Calculated properties

With DFT (r2SCAN), we obtain for Ga₂SbP (I-42d) a volume of 24 Å³/atom.